Zn7MgO8 [P3m1], -3% biaxial strain in the (0001) plane by r2SCAN → softest optical mode frequency at q = 0 (negative if unstable) 85.59 cm⁻¹, average ε_∞ 4.067, mean long-wavelength refractive index 2.017